{"formula": "C₄H₄N₈O₂", "sg": "P2₁/c", "xc": "HSE06+D3(BJ)", "computed band-gap energy [eV]": 3.49}
{"formula": "MoScV₄", "sg": "F4̄3m", "xc": "HSE06 hybrid DFT", "lowest zone-centre optic mode frequency (negative when imaginary) [1/cm]": -116.8}
{"formula": "cubic KCl(110) covered by cubic Cu₂O(110)", "xc": "r2SCAN+rVV10", "closest atomic contact across the interface [angstrom]": 2.15, "interface dipole [eV]": 1.67}
{"formula": "B₃KO₉Sr₄", "sg": "Ama2", "xc": "r2SCAN meta-GGA", "remark": "signs depend on the cell's orientation", "ionic Pockels coefficient r42 [pm/V]": 0.94, "ionic Pockels coefficient r23 [pm/V]": 0.41, "ionic Pockels coefficient r51 [pm/V]": -0.46, "ionic Pockels coefficient r13 [pm/V]": -0.42, "ionic Pockels coefficient r33 [pm/V]": 0.00}
{"formula": "Ga₄Ge₄STe₃", "sg": "Pm", "xc": "PET-OMat-S+D3(BJ) (machine-learned potential)", "mean atomic volume [Å³/atom]": 26.4}
{"formula": "Sc₂Zn₂Zr", "sg": "Cmcm", "xc": "r2SCAN meta-GGA", "magnetic moment per atom [Bohr magnetons per atom]": 0.05}
{"formula": "C₁₅H₂₀O₄S", "sg": "P1̄", "xc": "r2SCAN+rVV10 shifted to the HSE06 gap", "static index of refraction (electronic only)": 1.67, "ε_∞": 2.80, "optical constant n at 589 nm": 1.70, "optical birefringence (λ → ∞)": 0.151, "double refraction for 589 nm light": 0.168, "Abbe number V_d": 41}
{"formula": "N₂NiTa", "sg": "C2/m", "case": "double counting: fixed, bands: r2scan, kelvin: 600", "xc": "r2SCAN+DMFT at 600 K with a fixed double counting", "relative DMFT spectral weight of the magnetic ions at the poorer gap edge (taken as 0 for no gap or a gap set by a wide band) [%]": 0.00}
{"formula": "ZrTi2O6", "sg": "P1", "xc": "r2SCAN shifted to the HSE06 gap", "E_onset (direct absorption, α = 1/μm) [eV]": 4.47, "computed onset–gap separation (E_onset − E_gap) [eV]": 0.09, "E_onset (direct absorption, α = 10/μm) [eV]": 4.75, "α_dir(589 nm) [per μm]": 0.00, "ideal solar cell efficiency for a 0.5 μm thick absorber with direct absorption only [%]": 0.0}
{"formula": "Al₂Cu₂STe₃", "sg": "C2", "case": "Al vacancy (V_Al), in the growth that favours it most", "xc": "r2SCAN+rVV10 with HSE06 band edges", "remark": "further charges may be stable", "formation energy (charge -2, Fermi level at VBM) [eV]": 3.79, "formation energy (charge -3, Fermi level at VBM) [eV]": 4.72}
{"formula": "CaPtSi₂", "sg": "Cmcm", "xc": "r2SCAN meta-GGA", "real dielectric function ε_1(633 nm)": -1.1, "imaginary relative permittivity (2nk) at 633 nm": 8.2}
{"formula": "Be2Si2As3P", "sg": "C2", "case": "P vacancy", "xc": "r2SCAN with HSE06 band edges", "PL FWHM (300 K, hole capture, initial charge 0) [eV]": 0.22}